amorphous Mg0.6Zr0.4O1.4 on Ge7Sn / r²SCAN with hybrid band edges (remark: a learned potential made the glass; this method failed its lab check) / electron barrier: 2.922 eV / hole barrier: 3.078 eV
graphite/arsenene monolayer / r²SCAN+rVV10 with HSE06 band edges (remark: this method failed a lab check: a barrier's change between two contacts, against spectra) / electron barrier: 1.03 eV / hole barrier: 1.075 eV
tetragonal WSi₂(101) on orthorhombic Zn₂SnO₄(100) [spinel (110)] / r²SCAN+rVV10 with HSE06 band edges (remark: this method failed a lab check: a barrier's change between two metals on one substrate) / electron barrier: 1.46 eV / hole barrier: 1.36 eV
monolayer ZrS2 on Re(10-10) / r²SCAN+rVV10 with HSE06 band edges (remark: the sheet didn't stay whole; this method failed a lab check: a barrier's change between two contacts, against spectra) / electron barrier: 0.745 eV / hole barrier: 1.24 eV
Au(001)–Sc₂Si₂O₇(110) interface / r²SCAN+rVV10 with HSE06 band edges / electron barrier: 2.51 eV
W(110) on AlN(10−10) (wurtzite structure) / r²SCAN+rVV10 with HSE06 band edges / electron barrier: 2.71 eV
cubic PtAl(111) on cubic BAs(111)A, fit 4 / r²SCAN+rVV10 with HSE06 band edges (remark: this method failed a lab check: a barrier's change between two metals on one substrate) / electron barrier: 1.43 eV / hole barrier: 0.320 eV
cubic K(110) on orthorhombic LaLuO₃(001) / r²SCAN+rVV10 with HSE06 band edges (remark: this method failed a lab check: a barrier's change between two metals on one substrate) / electron barrier: 2.65 eV / hole barrier: 3.91 eV
Ir2Si on diamond(001) / r²SCAN with HSE06 band edges (remark: this method failed its lab check) / electron barrier: 4.44 eV / hole barrier: 0.86 eV
RhIn contact on InGaAs₂(110) / r²SCAN with HSE06 band edges (remark: this method failed its lab check) / electron barrier: 0.12 eV / hole barrier: 0.40 eV
interface between amorphous Ba₀.₆Ti₀.₄O₁.₄ and 4H-SiC / r²SCAN with hybrid band edges (remark: a learned potential made the glass; this method failed a lab check: barrier for electrons) / electron barrier: 0.361 eV
cubic RuAl(110) on orthorhombic MoO₃(100) / r²SCAN+rVV10 with HSE06 band edges (remark: this method failed a lab check: a barrier's change between two metals on one substrate) / electron barrier: 0.204 eV / hole barrier: 3.00 eV